Formula; Symmetry; Theory; Volume of the conventional unit cell [Å³]; Number of atoms in the cell
AlTc3; No. 194; r²SCAN; 114.2; 8